DFT results

rev-vdW-DF2 run on CdGeSe2 (space group I4/mcm) finished: volume of the conventional unit cell = 365.3 Å³, number of atoms in the cell = 16